[r²SCAN, for one domain at 0 K] InAlN2 [Pmc21]: magnitude of the longitudinal piezoelectric coefficient d_33 along c = 5.2 pC/N
[r²SCAN+rVV10, for one domain at 0 K] chalcopyrite ZGP: magnitude of the longitudinal piezoelectric coefficient d_33 along c = 0.0 pC/N
[r²SCAN+rVV10, for one domain at 0 K] Na2AgAsCl6 [R3]: magnitude of the longitudinal piezoelectric coefficient d_33 along c = 4.1 pC/N
[r²SCAN, for one domain at 0 K] Sr₂OF₂ [P3m1]: magnitude of the longitudinal piezoelectric coefficient d_33 along c = 33.8 pC/N
[r²SCAN, for one domain at 0 K] Na₄Mg₅Se₅Cl₄ [Pmn2₁]: magnitude of the longitudinal piezoelectric coefficient d_33 along c = 28.2 pC/N
[r²SCAN, for one domain at 0 K] huntite-type thulium aluminum borate: magnitude of the longitudinal piezoelectric coefficient d_33 along c = 0.0 pC/N
[r²SCAN+rVV10, for one domain at 0 K] LiY₃SiSe₆S [P6₃]: magnitude of the longitudinal piezoelectric coefficient d_33 along c = 102.7 pC/N
[r²SCAN+rVV10, for one domain at 0 K] rubidium zinc telluride (Rb₆ZnTe₄) [P6₃mc]: magnitude of the longitudinal piezoelectric coefficient d_33 along c = 53.2 pC/N
[r²SCAN+rVV10, for one domain at 0 K] wurtzite zinc(II) oxide [P6₃mc]: magnitude of the longitudinal piezoelectric coefficient d_33 along c = 12.9 pC/N